Simulation summary

tetragonal Sr4Zn in #87 | DFT (PBEsol) | unit cell volume (10 atoms) 416.3 Å³
Cu2HgSnSeTe3 in Cm | r2SCAN meta-GGA | unit cell volume 461.3 Å³ | number of atoms in the cell 16 | volume per atom 28.83 Å³
rhombohedral Tl3Si26 in #160 | r²SCAN+rVV10 | unit cell volume (hexagonal axes, 87 atoms) 1851 Å³
Mn2Ti3GeO12 in Cmmm | r²SCAN+U | unit cell volume 355.7 Å³ | number of atoms in the cell 36 | volume per atom 9.880 Å³
trigonal Pb2LaS3 in #164 | DFT-LDA | unit cell volume 152.7 Å³ | number of atoms in the cell 6
Pb2SnTiO6 in P4/mmm | DFT (PBE) | unit cell volume (10 atoms) 132.9 Å³
tetragonal CrPd3 in #139 | PET-OMat-S (machine-learned potential) | unit cell volume 238.1 Å³ | number of formula units Z 4
tetragonal KFeOF2 in #123 | DFT (PBE) | unit cell volume (Z = 1) 67.15 Å³
monoclinic Ca6Ga2O in #14 | r2SCAN meta-GGA | unit cell volume (Z = 2) 475.4 Å³ | volume per atom 26.41 Å³
hexagonal Zr2Sn in #194 | r2SCAN meta-GGA | unit cell volume 132.5 Å³ | number of atoms in the cell 6
Zn7In5N8 in P3m1 | r²SCANh | unit cell volume (40 atoms) 624.8 Å³ | volume per atom 15.62 Å³
monoclinic NiVO4 in #15 | r2SCAN meta-GGA | unit cell volume 265.0 Å³ | number of formula units Z 4 | volume per atom 11.04 Å³
BAl3P2Sb2 in Cm | PET-OMat-S (machine-learned potential) | unit cell volume 357.8 Å³ | number of atoms in the cell 16 | volume per atom 22.36 Å³
hexagonal ScHf2Zr3 in #189 | r2SCAN meta-GGA | unit cell volume 139.0 Å³ | number of formula units Z 1
tetragonal Ta4Ag in #139 | DFT (PBEsol) | unit cell volume 175.1 Å³ | number of formula units Z 2 | volume per atom 17.51 Å³
PdAg3Au3In5 in P3m1 | N12 | unit cell volume (Z = 1) 258.4 Å³